DFT results

| Crystal | Symmetry | Method | Unit-cell volume [Å³] | Number of formula units Z |
|---|---|---|---|---|
| RbErBeCl6 | P3 | r²SCAN+rVV10 | 264.5 | 1 |